| compound | space group | method | remark | result |
|---|---|---|---|---|
| CuAu3Mn | C2/c, no. 15 | SevenNet-0 (machine-learned potential) | doubtful: it relaxed to a cell whose proportions differ from the given one's by over 8% | unit-cell volume (Z = 4) 325.7 Å³ |
| NbSe | P4/nmm, no. 129 | DFT (LDA) | doubtful: it relaxed to a cell whose proportions differ from the given one's by over 8% | unit-cell volume (4 atoms) 68.56 Å³ |
| SnRh8Y3 | R3m, no. 160 | DFT-r2SCAN | - | volume of the unit cell (hexagonal axes) 623.9 Å³; number of atoms in the cell 36; volume per atom 17.33 Å³ |
| BiInCl6 | P312, no. 149 | PET-MAD-S 1.6+D3(BJ) (machine-learned potential) | - | volume of the unit cell 231.6 Å³; number of atoms in the cell 8 |
| SrCaTi2O6 | Fm-3m | optB88-vdW | - | unit cell volume 474.1 Å³; number of atoms in the cell 40 |
| Cs2VF2Br4 | I4/mmm | MACE-MPA-0+D3(BJ) (machine-learned potential) | doubtful: it relaxed to a cell whose proportions differ from the given one's by over 8% | unit cell volume (Z = 2) 582.7 Å³ |
| B1 ScSb | - | DFT-PBE | - | unit-cell volume 203.4 Å³; number of atoms in the cell 8 |
| Sb2SeS2 | C2, no. 5 | r2SCAN+rVV10 | - | unit cell volume (20 atoms) 530.8 Å³ |
| CrS | P63/mmc | DFT (LDA) | not the ground state; doubtful: it relaxed to a cell whose proportions differ from the given one's by over 8% | volume of the unit cell 48.02 Å³; number of formula units Z 2 |
| Nb3TeI7 | P63mc, no. 186 | r2SCAN+rVV10 | - | unit cell volume 709.1 Å³; number of atoms in the cell 22 |
| NaLaO2 | R-3m | SevenNet-l3i5 (machine-learned potential) | - | cell volume (hexagonal axes, Z = 3) 198.8 Å³ |
| RuRh2Ag | P4/mmm | mBEEF | - | conventional cell volume 57.26 Å³; number of atoms in the cell 4; volume per atom 14.31 Å³ |